Simulation summary

Task: estimate the r2SCAN meta-GGA result for Hf2ZrTaN4 in P2/m.
Answer: avg. Bader charge (Hf) 2.10 e, avg. Bader charge (Zr) 1.90 e, avg. Bader charge (Ta) 1.82 e and avg. Bader charge (N) -1.98 e

Task: estimate the r2SCAN meta-GGA result for 211 MAX phase Ta2AlC (at T = 600 K).
Answer: median phonon group velocity (heat-carrying modes, minimum-κ direction) 2.1 km s⁻¹ and median τ of heat-carrying phonons along the direction of lowest κ 23 ps

Task: estimate the r2SCAN meta-GGA result for CsSrHgF6 in Imma.
Answer: electron effective mass along c 7.6 m₀ and electron effective mass along the a axis 25 m₀

Q: What does r²SCAN with HSE06 band edges give for a missing oxygen atom in γ-Y2Si2O7 (2a (0, 0, 0), allowed μ_i giving the lowest defect ΔH_f) (remark: further charges may be stable)?
A: The formation energy with the Fermi level at midgap is 0.50 eV.

Q: What does r2SCAN meta-GGA give for Ti8AgPdZn2 in I4/mmm?
A: The N(E) within ~0.4 eV of E_F is 0.668 states/eV per atom.

Task: estimate the r2SCAN meta-GGA result for BiMg2InO6 in R3.
Answer: lattice dilation term of the bandgap temperature coefficient at 300 K -0.10 meV/K, band gap shift due to zero-point lattice expansion -38 meV and implicit (lattice dilation) shift of E_g at 300 K from its static-lattice value -54 meV

Task: estimate the r²SCAN+rVV10 result for YCBr in C2/m.
Answer: single-crystal elastic constant C46 -4.3 GPa

Q: What does r2SCAN meta-GGA give for CdBeSe2 in Pmn21?
A: The frequency of the highest polar LO mode is 519 cm^-1.

Task: estimate the r2SCAN meta-GGA result for Ca2Pd6ZnB in R-3m.
Answer: absolute value of eQV_zz/h at the palladium nucleus 134 MHz, highest nuclear quadrupole resonance frequency of palladium 40.1 MHz, zinc electric field gradient (V_zz) -7.66 ×10²¹ V/m², asymmetry parameter of the electric field gradient at Zn 0.00, absolute value of eQV_zz/h at the zinc nucleus 22.6 MHz and highest nuclear quadrupole resonance frequency of zinc 6.78 MHz

Q: What does r²SCAN with HSE06 band edges give for a nitrogen substitutional on oxygen in Sr2Zr3O8 in C2/m (Wyckoff position 4i (0.1, 0, 0.41), at the chemical potential limit that most favours the defect) (remark: further charges may be stable)?
A: The formation energy in the +3 charge state with the Fermi level at the valence band maximum is -1.27 eV, the formation energy in the +2 charge state with the Fermi level at the valence band maximum is -0.56 eV, the formation energy in the 0 charge state with the Fermi level at the valence band maximum is 2.22 eV and the formation energy in the -1 charge state with the Fermi level at the valence band maximum is 4.27 eV.

Task: estimate the r2SCAN meta-GGA result for Mn6ZnGe6 in P6/mmm.
Answer: net spin moment 1.12 μB/atom

Task: estimate the r2SCAN meta-GGA result for Ba3GeO5 in P-43m.
Answer: electron DOS mass m_de 0.42 m₀, effective density of states for electrons at T = 300 K 6.8e+18 cm^-3, energy separation to the next conduction band 1.13 eV, hole effective mass m_h* 1.3 m₀, density of states effective mass of holes 9.0 m₀ and valence-band effective DOS at 300 K 6.8e+20 cm^-3